Computed values

Compound  System  Theory  Defect formation energy E_f (E_F at midgap, most favorable chemical potentials) [eV]  Interstitial formation energy at mid-gap (elemental reference) [eV]
enargite-type Cu3PSe4  interstitial Cl  the study of a defect (r2SCAN, against HSE06's band edges)  2.31  1.11